GGA-PBEsol run on CaF₂ (#225), at the r²SCAN equilibrium geometry (remark: on the structure from r²SCAN) finished: clamped-ion dielectric permittivity ε(∞) = 2.32 [measured: electronic permittivity = 2.06]
DD-r²SCANH run on Rb₂CuAgZn₂Se₄ (#12), ε = -2.4% along [100], all other strain components zero finished: theoretical minimum direct band gap = 3.423 eV
HSE06 hybrid DFT run on hcp Ni (#194) (remark: doubtful: the cell isn't fully relaxed) finished: min. optical phonon freq. at Γ (imag. as negative) = 136.4 cm-1
rVV10 run on PdSe2Br6 (P-1), at 4 GPa finished: min. optical phonon freq. at Γ (imag. as negative) = 47.43 cm-1